AlAg₁₅Mg₄ [P4/mmm] was studied in r²SCAN, where its position of the reflectivity dip equals 470 nm and its dip reflectivity R_dip equals 53 %.
Within r²SCAN, Ir₂MgLa₂ [Immm] is found to have a L* of 73, a CIE 1976 a* coordinate of 3, a CIE 1976 b* coordinate of -2 and a CIELAB chroma C* of 3.
the a-HfO₂/crystalline Re₃Zn interface, with 2 O/nm² at the interface was studied in r²SCAN (remark: a learned potential made the glass), where its work function of the separated electrode equals 5.286 eV and its work of adhesion W_ad for rigid separation equals 1.844 J m-2.
La₃NTe₃ [C2/m] was studied in r2SCAN+rVV10 (remark: has imaginary modes), where its most negative vibrational frequency of the lattice equals -11 cm^-1, its phonon cutoff frequency equals 503 cm^-1 and its maximum ω_LO(Γ) equals 503 cm^-1.
InZn₂Mg₂NS₄ [Pca2₁] was studied in r²SCAN, where its incompressibility equals 78 GPa.
a CdGeAs₂(100) (I4̄2d)/BaSnO₃(100) (Pm3̄m) stack, fit 2 was studied in r2SCAN+rVV10, where its ideal work of separation equals 1.31 J m-2, its shortest nearest-neighbour distance across the interface equals 1.80 Å and its interfacial dipole shift equals -0.0243 eV.
In₃NiCu [P3m1] was studied in r2SCAN+rVV10, where its DOS within ~0.2 eV of E_F equals 0.196 states/eV per atom.
GaP₁₋ₓSbₓ (x = 0.625)/InₓGa₁₋ₓP (x = 0.6875), strained to GaAs (001) was studied in HSE06 + spin-orbit coupling, where its valence band offset (GaP₀.₃₇₅Sb₀.₆₂₅ relative to In₀.₆₈₇₅Ga₀.₃₁₂₅P) equals 1.019 eV, its calculated band gap E_g of GaP₀.₃₇₅Sb₀.₆₂₅ equals 0.919 eV and its calculated band gap E_g of In₀.₆₈₇₅Ga₀.₃₁₂₅P equals 1.670 eV.
AuIn24As7Se48 [P1] was studied in r2SCAN+rVV10, where its shear elastic modulus equals 10 GPa and its Young's modulus (Y) equals 26 GPa.
ordered LaPd₃As₀.₅P₀.₅ [Pmmn] was studied in r²SCAN, where its imaginary dielectric function ε_2 (interband only) at 3 eV equals 10 and its imaginary dielectric function ε_2 (interband only) at 5 eV equals 7.1.
Within r²SCAN, Sn₃PdRh₂Y₃ [P6̄2m] is found to have an Y-4d N(E_F) per eV per Y atom of 0.41, a Rh-4d N(E_F) per eV per Rh atom of 0.40, a Pd-4d N(E_F) per eV per Pd atom of 0.096, a Sn-5s N(E_F) per eV per Sn atom of 0.016 and a Sn-5p N(E_F) per eV per Sn atom of 0.32.
Within r²SCAN, GaAl₄N₄As [I4̄m2] (+3% strain applied along the [001] axis) is found to have a calculated energy gap of 0.0 eV.
Within r2SCAN+rVV10, PtPS₄ [P1̄] is found to have an atomic volume of 24 A^3/atom.
In₆Cs₂Ge₃Te₁₄ [P3̄m1] was studied in r2SCAN+rVV10 shifted to the HSE06 gap, where its real part of the refractive index at 589 nm with the electric field perpendicular to c equals 3.29 and its refractive index along the c axis at 589 nm equals 3.21.
amorphous 29.9Ga₂O₃-48.1ZnO-22.1WO₃ (mol%) was studied in r2SCAN+rVV10 (remark: a learned potential made the glass), where its harmonic c_V at 500 K equals 0.504 kJ/(kg K) and its harmonic c_V at 600 K equals 0.522 kJ/(kg K).
RbNiC₂O₆ [C2/c] was studied in r2SCAN+U, where its maximum ρλ over the transport axes equals 207 ×10⁻¹⁶ Ω m².
Within r2SCAN+rVV10, BaPt2BiSb [P21/m] is found to have a Ba-5d N(E_F) per eV per Ba atom of 0.41, a Pt-5d N(E_F) per eV per Pt atom of 0.35, a Bi-6s N(E_F) per eV per Bi atom of 0.051, a Bi-6p N(E_F) per eV per Bi atom of 0.42, a Sb-5s N(E_F) per eV per Sb atom of 0.047 and a Sb-5p N(E_F) per eV per Sb atom of 0.54.
Within r²SCAN, Hf2CuGe2 [C2/m] is found to have an atomic volume of 17 A^3/atom.
RuFeP₈ [C2] was studied in r²SCAN, where its shear elastic modulus equals 118 GPa and its Young's modulus (Y) equals 281 GPa.
Within r2SCAN+D4, a neutral zinc vacancy defect (Vac_{Zn}) (site 2 of 3) in Zn₃CdBe₃S₇ [R3m] (42-atom simulation cell, with respect to the elemental phases) (remark: doubtful: it includes the strain energy of another functional's geometry) is found to have a defect formation energy of 4.4 eV.
Within r2SCAN with HSE06 band edges, TaSi3 on amorphous Al2O3 (remark: a learned potential made the glass; doubtful) is found to have a Φ_Bp of 4.221 eV.
ScYSr₃As₄ [P2₁/m] was studied in r²SCAN, where its atomic volume equals 30 A^3/atom.
Within r²SCAN, Pd₂Mn [Pnma] is found to have an average Mn vibrational frequency ω_av of 175 cm^-1 and an average Pd vibrational frequency ω_av of 137 cm^-1.
Within r2SCAN with HSE06 band edges, substitutional silicon on the germanium site (Si_{Ge}) in rutile germanium oxide [P4₂/mnm] is found to have an emission bandwidth at 300 K for electron capture by a center of charge +1 of 0.60 eV.